- Sc$_3$MgN in Pm$\bar{3}$m: DFT (r2SCAN) heat capacity C$_v$ at 50 K 14.0 J/(mol K), heat capacity C$_v$ at 100 K 53.0 J/(mol K), heat capacity C$_v$ at 200 K 95.0 J/(mol K), heat capacity C$_v$ at 298 K 109.5 J/(mol K), heat capacity C$_v$ at 600 K 120.5 J/(mol K), heat capacity C$_v$ at 1000 K 123.0 J/(mol K)
- Cu2In2SeS3 in C2: DFT (r2SCAN) heat capacity C$_v$ at 50 K 66.4 J/(mol K), heat capacity C$_v$ at 100 K 121.6 J/(mol K), heat capacity C$_v$ at 200 K 170.4 J/(mol K), heat capacity C$_v$ at 298 K 184.8 J/(mol K), heat capacity C$_v$ at 600 K 196.0 J/(mol K), heat capacity C$_v$ at 1000 K 198.4 J/(mol K)
- Au$_2$PdAl in Cmcm: DFT (r2SCAN) hull distance 67 meV/atom, cohesion energy 4.03 eV atom⁻¹, density of states at the Fermi level 0.30 per eV per atom, unenhanced Sommerfeld coefficient γ 2.84 mJ/(mol K²), volumetric mass density 13.52 g/cm³, ΔH$_f$ (incl. SOC) -0.407 eV atom⁻¹
- NbCo3Ge2 in P4/mmm: PBEsol+DMFT γ 21.618 mJ/(mol K²)
- Nb3Te in Pm-3n: PBEsol+DMFT γ 5.848 mJ/(mol K²)
- Zr$_2$RuHg in P4/mmm: PBEsol+DMFT γ 7.268 mJ/(mol K²)
- Ba$_3$GaAlGe$_2$ in Imm2: DFT (r2SCAN) hull distance 0.0 meV/atom, cohesion energy 3.54 eV atom⁻¹, density of states at the Fermi level 0.35 per eV per atom, unenhanced Sommerfeld coefficient γ 5.81 mJ/(mol K²), volumetric mass density 4.90 g/cm³
- BaHg in Pm-3m: r²SCAN, harmonic upper bound over lower bound of the lowest forbidden phonon frequency range (DFT-r2SCAN, 1 if there is none) 1, zero-point energy E$_{ZP}$ from r2SCAN phonons 10.1 meV/atom, S$_{vib}$(298 K, r2SCAN) 120.0 J/(mol K)
- CoPt$_3$Te$_8$ in C2/m: r²SCAN+rVV10 hull distance 0.0 meV/atom, cohesion energy 3.99 eV atom⁻¹, density of states at the Fermi level 0.19 per eV per atom, unenhanced Sommerfeld coefficient γ 5.4 mJ/(mol K²), volumetric mass density 9.43 g/cm³, ΔH$_f$ (incl. SOC) -0.355 eV atom⁻¹
- BaAg$_2$ScSe$_4$ in I222: r²SCAN+rVV10 hull distance 117 meV/atom, cohesion energy 4.13 eV atom⁻¹, density of states at the Fermi level 0.27 per eV per atom, unenhanced Sommerfeld coefficient γ 5.20 mJ/(mol K²), volumetric mass density 5.60 g/cm³
- Ni$_{17}$O$_4$(AsO$_6$)$_2$(AsO$_4$)$_4$ in P2/m: harmonic phonons (r²SCAN+U, with PBEsol+U's Born charges) vibrational entropy at 298 K (r2SCAN+U) 946 J/(mol K), phonon heat capacity at 298 K in the harmonic approximation (r2SCAN+U) 1023 J/(mol K), lowest vibrational frequency among modes that double the unit cell (r2SCAN with Hubbard U, negative for an unstable mode) 60 cm^-1, high-to-low edge ratio of the lowest vibrational band gap in r2SCAN with a Hubbard U correction (1 if no gap exists) 1.08, ω$_{max}$(Γ) (r2SCAN+U, no LO-TO splitting) 858 cm^-1, frequency of the most unstable phonon mode from r²SCAN+U (negative, or 0 if all modes are stable) 0 cm^-1
- Pt$_4$Co$_4$Ge in I4/mmm: PBEsol+DMFT γ 137.88 mJ/(mol K²)
- Nb$_3$Pd in Pm$\bar{3}$n: DFT-PBEsol lowest Γ-point phonon frequency excluding acoustic modes (imaginary reported as negative) 82.77 cm^-1, directionally averaged linear coefficient of thermal expansion (CTE) at room temperature 6.553 10⁻⁶/K, average Grüneisen parameter at room temperature 1.653, heat capacity at constant pressure (300 K) 99.32 J/(mol K), absolute entropy at 298.15 K 142.48 J/(mol K)
- Rh$_3$MgIn$_2$ in P$\bar{3}$m1: PET-OMAD-S (machine-learned potential) directionally averaged linear coefficient of thermal expansion (CTE) at room temperature 10.55 10⁻⁶/K, average Grüneisen parameter at room temperature 1.934, heat capacity at constant pressure (300 K) 143.52 J/(mol K), absolute entropy at 298.15 K 197.34 J/(mol K)
- CaCoAgSi$_2$ in I$\bar{4}$m2, cell parameters taken from CaCoCuSi$_2$: PBEsol+DMFT γ 13.340 mJ/(mol K²)
- TiCo2Ge in Fm-3m, +2% biaxial strain in the (110) plane: PBEsol+DMFT γ 27.700 mJ/(mol K²)
- Sc3RuIr2Al3 in P-62m: PBEsol+DMFT γ 21.258 mJ/(mol K²)
- Pd$_2$Au$_2$In in C2/m: DFT (r2SCAN) hull distance 60 meV/atom, cohesion energy 3.81 eV atom⁻¹, density of states at the Fermi level 0.36 per eV per atom, unenhanced Sommerfeld coefficient γ 4.20 mJ/(mol K²), volumetric mass density 14.21 g/cm³, ΔH$_f$ (incl. SOC) -0.325 eV atom⁻¹
- CaRuCuGe2 in I-4m2: DFT (r2SCAN) hull distance 62 meV/atom, cohesion energy 4.43 eV atom⁻¹, density of states at the Fermi level 0.56 per eV per atom, unenhanced Sommerfeld coefficient γ 6.65 mJ/(mol K²), volumetric mass density 6.62 g/cm³
- La$_3$Mg$_3$In$_8$ in Immm: DFT (r2SCAN) hull distance 5 meV/atom, cohesion energy 3.09 eV atom⁻¹, density of states at the Fermi level 0.37 per eV per atom, unenhanced Sommerfeld coefficient γ 12.0 mJ/(mol K²), volumetric mass density 6.35 g/cm³
- ferric hypophosphite (Fe(H$_2$PO$_2$)$_3$) in R$\bar{3}$: r²SCAN+rVV10 heat capacity C$_v$ at 50 K 35 J/(mol K), heat capacity C$_v$ at 100 K 90 J/(mol K), heat capacity C$_v$ at 200 K 157 J/(mol K), heat capacity C$_v$ at 298 K 202 J/(mol K), heat capacity C$_v$ at 600 K 290 J/(mol K), heat capacity C$_v$ at 1000 K 341 J/(mol K)
- CrSn$_4$Se$_8$ in R$\bar{3}$m: r²SCAN+rVV10 hull distance 45 meV/atom, cohesion energy 3.50 eV atom⁻¹, density of states at the Fermi level 0.29 per eV per atom, unenhanced Sommerfeld coefficient γ 8.8 mJ/(mol K²), volumetric mass density 5.89 g/cm³, ΔH$_f$ (incl. SOC) -0.476 eV atom⁻¹
- InAl11O17 in P63/mmc: DFT (r2SCAN) heat capacity C$_v$ at 50 K 38 J/(mol K), heat capacity C$_v$ at 100 K 122 J/(mol K), heat capacity C$_v$ at 200 K 328 J/(mol K), heat capacity C$_v$ at 298 K 470 J/(mol K), heat capacity C$_v$ at 600 K 638 J/(mol K), heat capacity C$_v$ at 1000 K 690 J/(mol K)
- Hf$_2$Nb$_3$N$_4$ in P$\bar{3}$m1: PBEsol+DMFT γ 9.144 mJ/(mol K²)